Simulation summary

Crystal  Space group  Method  Result
Ga2Al4AsSb5  No. 156  HSE  cell volume V 337.1 Å³; number of atoms in the cell 12
LaYMg17  No. 160  r²SCAN  cell volume V (hexagonal axes, 57 atoms) 1386 Å³
Mn2MoN  No. 160  N12  cell volume V (hexagonal axes, Z = 3) 125.3 Å³
niobium tribromide (NbBr3)  No. 59  r2SCAN+rVV10  cell volume V (16 atoms) 461.8 Å³
GdYCu2O4  No. 164  r²SCAN  cell volume V (8 atoms) 125.3 Å³; volume per atom 15.66 Å³
ilmenite-type cobalt titanate  -  rigid-ion Morse (force field)  cell volume V (hexagonal axes) 318.0 Å³; number of formula units Z 6; volume per atom 10.60 Å³
Zr3Mo2N5  No. 166  GGA-PBEsol  cell volume V (hexagonal axes) 329.1 Å³; number of atoms in the cell 30
BaLuPd2P2  No. 12  r²SCAN  cell volume V 251.8 Å³; number of formula units Z 2
orthorhombic silicon diarsenide  -  HSE06+D3  cell volume V 566.1 Å³; number of atoms in the cell 24
ScNbO4  P-4m2  LAK  cell volume V 65.29 Å³; number of formula units Z 1
Li4Ca2MgSi2N6  C2/m  r²SCAN  cell volume V 320.4 Å³; number of atoms in the cell 30; volume per atom 10.68 Å³
Ac2NiSi  No. 38  r²SCAN  cell volume V 215.7 Å³; number of formula units Z 2; volume per atom 26.96 Å³
Ta3NbN4Br4  No. 156  PBE+D3(BJ)  cell volume V (12 atoms) 205.3 Å³
Ti6O  No. 162  GFN1-xTB (tight binding)  cell volume V (Z = 1) 110.6 Å³; volume per atom 15.80 Å³
BaCuSn  No. 44  GGA-PBEsol  cell volume V (Z = 4) 317.9 Å³
CdZn4STe4  No. 44  PET-MAD-S 1.6 (machine-learned potential)  cell volume V 555.5 Å³; number of atoms in the cell 20